DFT results

Ga₇IrSr₂ in P-4m2, tetragonal by r2SCAN → principal EFG component Vzz at the Sr site -1.99 ×10²¹ V/m², electric field gradient asymmetry η at the strontium nucleus 0.46, magnitude of the Sr quadrupole coupling constant 14.7 MHz, position of the highest-frequency peak in the strontium NQR spectrum 2.41 MHz
R-3m Bi2GeTe4(0001) on R-3 ZnTiO3(0001) by r2SCAN+rVV10 with HSE06 band edges → VBO (film relative to the substrate) 1.57 eV
Cu₂LaZn₅ in Immm, orthorhombic by r2SCAN → CIELAB lightness L* 86, a* (CIELAB colour) 0.00, CIE 1976 b* coordinate 3, CIELAB chroma C* 3
La₂O₂Te in I4/mmm, tetragonal, Te self-interstitial by r2SCAN with HSE06 band edges → ZPL energy for electron capture by the +1 charge state 2.08 eV, Franck–Condon shift for electron capture at charge +1 0.35 eV, mean energy of the phonons coupled to electron capture by a center of charge +1 21 meV, lower bound on the electron–phonon coupling strength (Huang–Rhys S) for electron capture at defect charge +1 16.7, classical ΔEb for nonradiative electron capture at charge +1 2.16 eV, luminescence band maximum for radiative capture of an electron by the defect with charge +1 1.73 eV
CuGaHf in P6₃mc, hexagonal by r2SCAN (remark: metallic, and in good metals electrons carry most of the heat) → bulk-to-shear modulus ratio 1.52, longitudinal sound velocity vL 4.89 km s⁻¹, shear sound velocity 2.89 km s⁻¹, Debye velocity 3.20 km s⁻¹, Debye temperature 378 K, minimum lattice thermal conductivity κ_min 0.93 W/m-K
Mo₃Te₄ in R-3, rhombohedral by r2SCAN → orientation-averaged linear expansion coefficient α(300 K) 8.9 10⁻⁶/K, linear thermal expansivity α averaged over the range 300–1000 K 8.7 10⁻⁶/K, coefficient of thermal expansion at 300 K in the full quasiharmonic approximation 9.4 10⁻⁶/K, electronic component αe of the coefficient of thermal expansion -0.3 10⁻⁶/K, Grüneisen parameter γ at 300 K 0.63, rate of pressure rise with temperature at constant volume at 300 K 0.96 MPa/K
BaCaSi in P-62m by SCAN → theoretical density 3.45 g/cm³, DOS at the Fermi level 0.01 per eV per atom
V4AlC3 MAX phase in P63/mmc by r2SCAN → mean imaginary part of the interband dielectric function from 800 to 2500 nm 32
Ga₄Ir₃Pt in P4/mmm, tetragonal by r2SCAN → distance between the nearest iridium and gallium atoms 2.62 angstrom, distance between the nearest platinum and gallium atoms 2.73 angstrom
Be₄Mg₃Te₇ in C2, monoclinic by r2SCAN+rVV10 → V/N 26.7 Å³/atom
CaV3O5 in Cmcm, start: r²SCAN by spin-polarised G0W0 from r2SCAN (with PBEsol+U's spin-orbit coupling added) → conduction band edge spin splitting (r2SCAN+G0W0 with SOC) 0.00 eV, E(lowest empty d) − E_CBM (G₀W₀/r²SCAN + SOC) 0.00 eV
AuSiP in R3m by r2SCAN → rms thermal displacement of Au atoms parallel to c at 298 K 0.081 angstrom, rms displacement of Au perpendicular to c at 298 K 0.152 angstrom, rms thermal displacement of Si atoms parallel to c at 298 K 0.079 angstrom, rms displacement of Si perpendicular to c at 298 K 0.086 angstrom, rms thermal displacement of P atoms parallel to c at 298 K 0.079 angstrom, rms displacement of P perpendicular to c at 298 K 0.082 angstrom